Computed values

When CaSnZr2O6 [Pmm2, no. 25] (in the SrSnZr2O6 lattice) is calculated with GGA-PBE, the mean NN distance is 2.112 Å and the mean distance d_avg of the 8 nearest atoms from the Ca site is 2.659 Å.
When SiS2-type beryllium dichloride ((100)-plane biaxial strain: -2%) is calculated with GW (G0W0@PBE), the theoretical E_g^dir is 9.413 eV.
We ran GGA-PBEsol on double perovskite Ba2CdWO6 and found that its average volume per atom is 14.5 Å³/atom.
When LaRhSn [P-62m, no. 189] is calculated with r²SCAN, the volumetric mass density is 8.66 g/cc, the cohesive energy per atom is 5.15 eV/atom and the N(E_F) is 0.83 per eV per atom.
When HoCuAgIn [P4/nmm, no. 129] is calculated with r²SCAN, the average volume per atom is 19.2 Å³/atom.
When Ba2CaHg2 [P4/mbm, no. 127] is calculated with r2SCAN+rVV10, for the best-conducting or the mean polarisation (remark: above a zero of ε1 at 3.72 eV that is too damped to count), the energy ħω_pl of the lowest plasma resonance (highest-conductivity or mean polarisation) is 7.20 eV.
We ran rev-vdW-DF2 on Y3PbC [Pm-3m, no. 221] and found that its lowest optical phonon frequency at Γ (imaginary shown as negative) is 88.44 cm^-1.
We ran r²SCAN on WCo2Al [P4/mmm, no. 123] and found that its bulk modulus B is 250 GPa.
We ran MACE-MPA-0 (machine-learned potential) on TiNb2 [P-3m1] and found that its E_f is 0.00 eV/atom.
When an interstitial hydrogen atom in lanarkite-type Pb2O(SeO4) is calculated with r2SCAN, against HSE06's band edges, the deepest defect level measured from the nearest band edge is 1.15 eV and the H_i donor level below the CBM is 1.15 eV.
We ran PET-OMat, on slabs that it relaxed and DFT didn't on Y2Fe2Br [P-6m2, no. 187] (face: (0 0 1)) and found that its Wulff-averaged surface energy from slabs optimized solely with a machine-learned force field is 0.43 J/m2, its area fraction of the dominant facet family in the Wulff shape (slabs relaxed by MLIP only) is 72 %, its equilibrium crystal shape (ECS) flatness with MLFF-only slab relaxation is 5.56, its Wulff shape elongation (slabs relaxed with an MLIP only) is 1, its ECS sphericity from surface slabs optimised with an ML potential alone is 0.60 and its {001} facet fraction in the Wulff construction (MLIP-relaxed slabs, no DFT relaxation) is 72 %.
We ran r²SCAN on KGeIO6 [P312, no. 149] and found that its volumetric mass density is 4.20 g/cc, its energy above the convex hull of competing phases is 6 meV per atom and its cohesive energy per atom is 3.71 eV/atom.
When famatinite-type InGa3P4 [I-42m, no. 121] is calculated with GFN1-xTB (tight binding), the average volume per atom is 23.1 Å³/atom.
We ran MEAM (force field) on hcp Y [P63/mmc] (+1.5% biaxial strain in the (0001) plane) (remark: without LO-TO splitting) and found that its highest optical phonon frequency at Γ is 136 cm^-1.
When MgHgSe2 [P3m1, no. 156] (-2.25% uniaxial strain parallel to [1-100]) is calculated with PW91, the E_strained − E_unstrained is 1.838 meV per atom and the uniaxial stress (tension positive) is -0.872 GPa.
We ran HSE on lead monoselenide [P63/mmc, no. 194] and found that its theoretical band gap is 1.76 eV. Experiment gives PbSe (cubic, Fm-3m) a band gap of 0.27 eV (300 K).
We ran r2SCAN+U on Cs3NiO2(O2)2 [C2, no. 5] and found that its volumetric mass density is 3.70 g/cc and its energy above the convex hull of competing phases is 43 meV per atom.
When CeNiAsN [P4/nmm, no. 129] is calculated with r²SCAN, the unscreened plasma frequency ω_p from the r²SCAN functional is 3.10 eV, the r2SCAN resistivity of a square wire of width 8 nm at 300 K is 47.9 μΩ-cm, the electrical resistivity due to phonon scattering at 77 K, calculated with Ziman's formula and the r2SCAN functional is 10.79 μΩ-cm, the relative temperature coefficient of the electron-phonon resistivity, d(ln ρ)/dT, at 300 K is 0.36 % per K, the Drude relaxation time at 300 K (r2SCAN) is 8.8 fs and the ratio of the largest to the smallest principal resistivity calculated with r2SCAN is 44.50.
We ran HSE on cubic BaF2 [Fm-3m] (at 5 GPa) and found that its theoretical band gap is 9.14 eV. In experiments on BaF2 (cubic fluorite, Fm-3m) at ambient pressure, the band gap is 11.0 eV.
When indium oxide iodide [Pmmn, no. 59] is calculated with r2SCAN+rVV10, the frequency of the softest optical mode at the Brillouin-zone center is 35 cm^-1 and the ω_max(Γ) with LO–TO splitting is 601 cm^-1.
We ran r2SCAN+rVV10 on Hg2Mo4Te3Se5 [Pm, no. 6] and found that its volumetric mass density is 7.92 g/cc, its energy above the convex hull of competing phases is 33 meV per atom and its cohesive energy per atom is 3.79 eV/atom.
When Th2Pa7Co6 [R-3, no. 148] is calculated with r²SCAN, the volumetric mass density is 13.56 g/cc, the cohesive energy per atom is 5.77 eV/atom and the N(E_F) is 1.107 per eV per atom.
When Tm2In [I4/mmm, no. 139] is calculated with r²SCAN (remark: 4f moments left out; the magnetic order is undecided), the net magnetization is 0.00 μB per atom.
When RbVF4 [P4/mbm] is calculated with r2SCAN+U, the volumetric mass density is 3.81 g/cc.